{"compound": "Re2 Si1 (101)", "space_group": "Pnma", "method": "RPBE", "O adsorption energy (RPBE) [eV]": -0.72}
{"compound": "Li1 Sb2 Y1 (102)", "space_group": "P4/nmm", "method": "RPBE", "O adsorption energy (RPBE) [eV]": -0.84}